Computed values

* clausthalite (PbSe): WC unit cell volume (Z = 4) 226.6 Å³